{"formula": "cubic Ca3AlO", "sg": "Pm-3m", "case": "uniaxial [110] strain of +1%, laterally clamped", "xc": "DFT (LDA)", "lowest optical phonon at the zone centre (negative if imaginary) [cm⁻¹]": 144.6}
{"formula": "ScNiAl4", "sg": "Pmma", "xc": "DFT (r2SCAN)", "colour CIELAB (L*)": 83, "colour CIELAB (a*)": 0.00, "colour CIELAB (b*)": 2, "colour CIELAB (C*)": 2}
{"formula": "cubic Y2O3", "sg": "Ia-3", "case": "Sr_Y center, 8a (0, 0, 0)", "xc": "hybrid DFT (HSE06)", "remark": "further charges may be stable", "emission width at 300 K (electron capture at charge 0) [eV]": 0.66}
{"formula": "orthorhombic Na2CoSe2", "sg": "Ibam", "xc": "DFT (r2SCAN)", "shear modulus [GPa]": 13.2, "Young's modulus [GPa]": 34.6, "Poisson ratio": 0.32, "density [g/cm³]": 3.81, "hydrostatic bulk modulus [GPa]": 31.2, "universal anisotropy index": 0.52}
{"formula": "Ca3ZnAl3Cd2", "sg": "P-62m", "xc": "DFT (PBEsol)", "elastic constant C33 [GPa]": 96.96, "elastic constant C44 [GPa]": 50.14, "Poisson's ratio (Hill average)": 0.218, "longitudinal speed of sound in a polycrystal [km/s]": 4.893, "transverse speed of sound in a polycrystal [km/s]": 2.938, "elastic Debye temperature [K]": 343.8}
{"formula": "monoclinic LaCoO3", "sg": "C2/c", "experimental value": "LaCoO3 (perovskite, R-3c): band gap = 0.8 eV (approximate value)", "xc": "r2SCANh", "calculated band gap [eV]": 1.8}
{"formula": "chalcopyrite CdSiAs2", "sg": "I-42d", "case": "Nb substituting for Cd, 1 in 10", "xc": "DFT (PBEsol)", "net spin moment of the cell [μB]": 1.074, "largest spin moment on one atom [μB]": 0.570}
{"formula": "rhombohedral InGa3Al2N6", "sg": "R3", "xc": "DFT (PBEsol)", "bulk modulus [GPa]": 182}
{"formula": "tetragonal Cs2NpF8", "sg": "I4/mmm", "case": "237Np Mössbauer effect", "xc": "DFT (r2SCAN)", "isomer shift against NpAl2 (Np) [mm/s]": -58}
{"formula": "rhombohedral V3Mn3Si2", "sg": "R32", "xc": "DFT (r2SCAN)", "field gradient Vzz (V) [×10²¹ V/m²]": 0.95, "field gradient's asymmetry (V)": 0.76, "quadrupole coupling size (V) [MHz]": 1.20, "highest NQR line (V) [MHz]": 0.241, "field gradient Vzz (Mn) [×10²¹ V/m²]": 1.37, "field gradient's asymmetry (Mn)": 0.04}
{"formula": "tetragonal In2S3", "case": "V_S center, 16h site at (0, 0.01, 0.75)", "xc": "DD-RSH-CAM", "remark": "further charges may be stable", "transition level above valence band (+2/0) [eV]": 1.82, "transition level below conduction band (+2/0) [eV]": 0.43}
{"formula": "La2PdS5", "sg": "P-1", "xc": "r2SCAN+rVV10", "volume [Å³ per atom]": 23}
{"formula": "NiAs-type MgSe", "case": "under biaxial strain of +0.75% in the (0001) plane", "xc": "MS0", "energy relative to the unstrained cell [meV/atom]": 1.030, "mean in-plane stress, positive in tension [GPa]": 1.147}
{"formula": "tetragonal Y5Zn", "sg": "P4/mmm", "xc": "DFT (LDA)", "volume [Å³ per atom]": 27}
{"formula": "triclinic C24H20ClNO2S2", "sg": "P-1", "xc": "rev-vdW-DF2", "hole mass (harmonic mean over directions) [m_e]": 7.682}
{"formula": "clinopyroxene ZnSiO3", "sg": "C2/c", "case": "absolute temperature 600 K", "xc": "DFT (r2SCAN)", "frequency below which heat is carried in 100 nm grains (50%) [cm-1]": 149, "frequency below which heat is carried in 100 nm grains (90%) [cm-1]": 758}
{"formula": "delafossite AgInO2", "sg": "R-3m", "case": "under biaxial strain of -3% in the (11-20) plane", "xc": "PET-OMAD-S+D3(BJ) (machine-learned potential)", "energy relative to the unstrained cell [meV/atom]": 21.92, "mean in-plane stress, positive in tension [GPa]": -8.279}
{"formula": "orthorhombic Y2Se3", "sg": "Fddd", "xc": "HSE06+SOC", "undoped conductivity over relaxation time (900 K) [×10¹⁸ per Ω m s]": 5e-05}
{"formula": "cubic MnRu", "sg": "Pm-3m", "xc": "DFT (r2SCAN)", "shear modulus [GPa]": 114, "Young's modulus [GPa]": 288, "Poisson ratio": 0.27, "density [g/cm³]": 9.66, "hydrostatic bulk modulus [GPa]": 206, "universal anisotropy index": 0.75}
{"formula": "orthorhombic Mn3Fe5", "sg": "Pmm2", "xc": "DFT (r2SCAN)", "volume [Å³ per atom]": 12}
{"formula": "(100) monoclinic Li2Nb4O11 surface", "sg": "C2/c", "xc": "DFT (r2SCAN)", "surface energy [J/m²]": 0.8}
{"formula": "rhombohedral In2Ga3O7", "sg": "R-3m", "xc": "DFT (r2SCAN)", "density [g/cm³]": 6.60, "energy above competing phases [meV/atom]": 98, "cohesive energy [eV/atom]": 4.62}
{"formula": "rhombohedral BaSrO2", "sg": "R-3m", "case": "Fe_Sr center, Δμ at the growth limit of lowest defect ΔHf", "xc": "r2SCAN with HSE06 band edges", "formation energy with Fermi level at valence band top (charge 0) [eV]": 1.79, "formation energy with Fermi level at valence band top (charge -1) [eV]": 5.74}
{"formula": "Sr2Sn(100)/Si(110) interface, fit 2", "xc": "r2SCAN+rVV10", "work of separation [J/m²]": 1.46, "shortest distance across [Å]": 2.62, "interface dipole [eV]": -3.03}